Calculations on hexagonal HfSiC2 (P63mc) with AM05 yield a unit cell volume of 104.3 Å³ and a number of atoms in the cell of 8.
With rigid-ion Morse (force field), we obtain for monoclinic Zr3SiO8 (C2/m) a unit cell volume of 279.0 Å³ and a number of formula units Z of 2.